Computed values

Compound & Space group & Method & Conventional cell volume [Å³] & Number of atoms in the cell & Volume per atom [Å³] \\
\hline
Pt9InGa2 & P4/mmm & r2SCAN & 184.2 & 12 & 15.35 \\